MACE-MPA-0 (machine-learned potential) predicts that Ru5Cu3 in Amm2, #38 has a unit cell volume (Z = 2) of 209.6 Å³ and a volume per atom of 13.10 Å³. B3LYP gives ε-TeI4 (remark: it relaxed far from the starting structure) a unit-cell volume of 12940 Å³, a number of formula units Z of 16 and a volume per atom of 161.8 Å³. SevenNet-0 (machine-learned potential) gives PbSb2O6 in P-31m a conventional cell volume of 137.5 Å³ and a number of atoms in the cell of 9. DFT-PBE gives Ba3Zr2SnO9 in Cmmm, #65 a unit-cell volume (30 atoms) of 446.6 Å³. PET-OMat-S (machine-learned potential) predicts that Fe3Co2Ni in P3m1 (remark: not the ground state) has a cell volume (Z = 1) of 65.51 Å³ and a volume per atom of 10.92 Å³. DFT (LDA) gives defect chalcopyrite CdGa2Se4 a cell volume V of 343.9 Å³ and a number of formula units Z of 2. DFT-r2SCAN predicts that La4Y2O9 in C2/m, #12 has a unit cell volume (30 atoms) of 461.8 Å³. DFT-r2SCAN predicts that NaHgCdInTe4 in I-4, #82 has a cell volume V of 587.5 Å³ and a number of atoms in the cell of 16.